Calculated properties

We ran r2SCAN on HfZrFe₂ (space group P4/mmm, tetragonal) and found that its absorption of a small sphere in water (400 to 700 nm) is 11 μm²/μm³ and its absorption of a small sphere in water (700 to 1350 nm) is 4.4 μm²/μm³.
We ran r2SCAN on AcHS (space group P6₃/mmc, hexagonal) and found that its band centre from the valence band top (filled shells, S 3p) is -1.33 eV.
We ran r2SCAN on Nd₇Cu₈O₁₆ (space group I4/mmm, tetragonal) and found that its shear modulus is 60 GPa and its Young's modulus is 159 GPa.
We ran HSE06 on C₁₄H₁₀N₂O₅Zn (space group P2/c, monoclinic) and found that its calculated least direct gap is 2.87 eV and its calculated band gap with spin-orbit coupling is 2.87 eV.
We ran HSE06 on Mn₃O₂F₆ (space group P-1, triclinic) and found that its sizes of the largest moments within atomic spheres (Mn) is 3.40 μB.
When Sc₂Te₅O₁₃ (space group P-1, triclinic) is calculated with r²SCAN+rVV10, the rms displacement along one axis at 0 K (Sc) is 0.043 Å, the rms displacement along one axis at 0 K (Te) is 0.034 Å and the rms displacement along one axis at 0 K (O) is 0.060 Å.
We ran GW (G0W0@r²SCAN) on LiHfPtGa (space group F-43m, cubic) (start: r²SCAN) and found that its calculated band gap is 1.69 eV.
When Hf₂Ti₃In₃ (space group Immm, orthorhombic) is calculated with r2SCAN, the magnetic moment is 0.00 μB/atom.
We ran PBEsol on SnCdSeTe (space group P4mm, tetragonal) and found that its lowest optical phonon at the zone centre (negative if imaginary) is 36.27 cm⁻¹.
When PtRh₃O₇ (space group P-1, triclinic) is calculated with r2SCAN, the shear modulus is 96 GPa and the Young's modulus is 253 GPa.
We ran r²SCAN+rVV10 on ZrB₁₂(100) (Fm-3m) on an YGa₂(10-11) (P6/mmm) substrate and found that its work of separation is 2.64 J/m², its shortest distance across is 2.02 Å and its contact potential is 0.88 eV.
When holes in Mg3HfTi2N6 (space group C2/m) is calculated with r²SCAN with spin–orbit coupling (remark: The undoped crystal's own electrons and holes change the coefficient by 10 μV/K or more up to 10¹⁹ per cm³ at 900 K, and the second set's often at heavier doping and lower temperature too. Those values hang on the gap, and on giving electrons and holes the same relaxation time. r2SCAN usually makes a gap too narrow. HSE06 gives these bands a gap of 1.49 eV), the highest power factor over relaxation time (with a coefficient of at least 100 microvolt per K, 300 K) is 8.6 ×10¹⁰ W/(m K² s).
When AcCuTh2N4 (space group Cmcm) is calculated with r2SCAN, the hole mass (along a) is 0.75 m_e, the hole mass (along c) is 2.3 m_e and the hole mass (along b) is 3.6 m_e.
We ran r2SCAN on Y₂Zr₂O₅S₂ (space group I4/mmm, tetragonal) and found that its electron mass (in the ab plane) is 0.53 m_e and its electron mass (along c) is 39 m_e.
When Fe substituting for Al in YAlO3 (space group Pnma) (1 in 8) is calculated with PBEsol (remark: doubtful: two programs disagree under PBEsol), the substitution energy is 5.14 eV.
We ran r²SCAN+rVV10 on RbV₅Te₈ (space group C2/m, monoclinic) and found that its electrons per atom (filled shells, Rb 4p) is 6.0, its band centre from the Fermi level (filled shells, Rb 4p) is -12.01 eV, its electrons per atom (filled shells, V 3d) is 3.8, its band centre from the Fermi level (filled shells, V 3d) is -1.68 eV, its electrons per atom (filled shells, Te 5s) is 1.8 and its band centre from the Fermi level (filled shells, Te 5s) is -11.29 eV.